Simulation summary

Re3B (space group No. 63) | PET-OMat-S (machine-learned potential) | conventional cell volume 201.4 Å³ | number of formula units Z 4
germanium ditelluride (space group No. 14) | r2SCAN+D3(BJ) | conventional cell volume (12 atoms) 399.7 Å³